Simulation summary

crystal	symmetry	case	theory	result
hexagonal NbBe2C2	P6_3/mmc, #194	spin-orbit: if heavy	r2SCAN	logarithmically averaged phonon energy ħω_log 27.9 meV; clean-limit London penetration depth (r2SCAN, with any spin-orbit correction) 78 nm; clean-limit coherence length (r2SCAN, with any SOC correction) 7 nm; spread of the SC gap Δ(k) over the FS (r2SCAN, incl. any SOC correction) 40 %; electron–phonon coupling constant times mean square phonon energy (r2SCAN, including any spin–orbit correction) 1863 meV²
orthorhombic PdGe2	Pnnm, #58	-	PBEsol	logarithmically averaged phonon energy ħω_log 13.8 meV; intrinsic London penetration depth 44 nm; superconducting coherence length in the clean limit 1486 nm; λep⟨(ħω)²⟩ 127 meV²
hexagonal NbB2	-	-	PBEsol	logarithmically averaged phonon energy ħω_log 33.0 meV; intrinsic London penetration depth 30 nm; superconducting coherence length in the clean limit 80 nm; superconducting gap variation over the Fermi surface 50 %; λep⟨(ħω)²⟩ 1462 meV²